DFT results

When NaCl-type SrS is calculated with LDA, the hole effective mass m_h* harmonically averaged over directions is 0.472 m₀, the G_VRH is 36.96 GPa, the Hill-averaged Young's modulus is 91.58 GPa, the elastic stiffness c11 is 137.5 GPa and the elastic stiffness c12 is 18.87 GPa.
When wurtzite ZnO [P6₃mc] is calculated with r²SCAN, the electron effective mass m* is 0.19 m₀. Experiment gives it an electron mass of 0.28 m_e (hexagonal (C6v), single crystal).